BaSrFeTaO6 in F-43m by LDA (remark: not the ground state) -> calculated E_g 0.00 eV
CsTa(PO4)2 in C2/m by G0W0 with spin-orbit coupling -> calculated E_g 6.42 eV
Hf2SiGeO8 in I-4m2, 1 + 1 superlattice by WC -> calculated E_g 4.92 eV
AuPSe4 in P-1 by HSE06 -> calculated E_g 1.63 eV
CsUMoO6 in Imma by HSE06 -> calculated E_g 0.26 eV
InGa3Se4I4 in P1 by rVV10 -> calculated E_g 0.80 eV
RuIrBi6 in C2/m by r2SCAN+rVV10 -> calculated E_g 0.00 eV
vanadium monotelluride in P63/mmc by HSE06 -> calculated E_g 1.38 eV
NaAuH2 in R-3m by HSE06 -> calculated E_g 2.62 eV
TiSi4TaC6 in P3m1 by PBEsol -> calculated E_g 0.00 eV
V2Ir3Al in P4/mmm by SCAN -> calculated E_g 0.00 eV
Fr4ZnAs2 in R-3m by HSE06 -> calculated E_g 0.87 eV